First-principles data

Calculations on tetragonal CaPt2ZnSi (P4/nmm) with DFT (r2SCAN) yield a distance to the convex hull of 0.0 meV/atom, a cohesive energy of the solid of 4.87 eV atom⁻¹, an electronic DOS g(E_F) of 0.41 per eV per atom, an unrenormalised electronic heat capacity coefficient of 4.85 mJ/(mol K²), a crystal density of 9.76 g/cm³ and a ΔE_f with SOC of -0.924 eV atom⁻¹.

Calculations on orthorhombic Ag3Au5 (Pmm2) with DFT (r2SCAN) yield a distance to the convex hull of 9 meV/atom, a cohesive energy of the solid of 3.27 eV atom⁻¹, an electronic DOS g(E_F) of 0.28 per eV per atom, an unrenormalised electronic heat capacity coefficient of 5.36 mJ/(mol K²), a crystal density of 15.6 g/cm³ and a ΔE_f with SOC of -0.057 eV atom⁻¹.

With DFT (r2SCAN), we obtain for orthorhombic Zr3Ga4 (Cmcm) a distance to the convex hull of 45 meV/atom, a cohesive energy of the solid of 4.71 eV atom⁻¹, an electronic DOS g(E_F) of 0.49 per eV per atom, an unrenormalised electronic heat capacity coefficient of 8.05 mJ/(mol K²) and a crystal density of 7.10 g/cm³.

Calculations on tetragonal ZrTi2Fe3 (P4/mmm) with DFT (r2SCAN) yield a distance to the convex hull of 83 meV/atom, a cohesive energy of the solid of 4.96 eV atom⁻¹, an electronic DOS g(E_F) of 0.78 per eV per atom, an unrenormalised electronic heat capacity coefficient of 10.98 mJ/(mol K²) and a crystal density of 6.70 g/cm³.